Computed values

1. NiCo₂IrSe₈ in P2/m: r2SCAN net magnetic moment 1.20 μB/formula unit
2. VWFe₂Co₈ in P4̄m2: r2SCAN (remark: doubtful; another spin order may be lower) total magnetic moment per formula unit 16.15 μB
3. Mg₂FeRhAs₂ in Ibam: r2SCAN total magnetic moment 0.00 μB/formula unit
4. Sm₂Te₂S in Ibam: PBE (remark: 4f moments left out) net magnetic moment 0.00 μB/formula unit
5. Co₂GaAl in P4/mmm: r2SCAN net moment 0.00 μB per formula unit
6. Ni₃ZnB₂ in C2/m: r2SCAN net magnetic moment 0.00 μB per formula unit
7. Ba₃FeTa₂O₉ in P3̄m1: r2SCAN+U magnetic moment per formula unit 0.00 μB
8. RbCuCoO₂ in P2/c: r2SCAN+U net moment 0.00 μB/formula unit
9. Th₃N₃H₂ in R3m: r2SCAN+rVV10 total magnetic moment 0.83 μB/formula unit
10. NiSc₂SbO₆ in P1̄: r2SCAN+U+rVV10 net magnetic moment per formula unit 0.00 μB
11. AcOCl in P4/nmm: r2SCAN+rVV10 total magnetic moment per formula unit 0.00 μB
12. CuTiSe₂ in P3m1: r2SCAN (remark: the magnetic order is undecided) net moment per formula unit 1.0 μB
13. Sc₄In₅Ga₂ in P2/m: r2SCAN net magnetic moment per formula unit 0.00 μB
14. NbCrPt₆ in P6̄m2: LDA (remark: another spin order may be lower) net magnetic moment 2.94 μB/formula unit
15. Ga₅TiO₄ in P6₃/mmc: r2SCAN (remark: the magnetic order is undecided) magnetic moment per formula unit 0.00 μB
16. ZrCo₂H₄ in Fd3̄m: r2SCAN magnetic moment per formula unit 2.00 μB